skutterudite LaOs4As12 was studied in r2SCAN, where its nearest neighbours (Os–As) equals 2.46 Å and its nearest neighbours (La–As) equals 3.25 Å.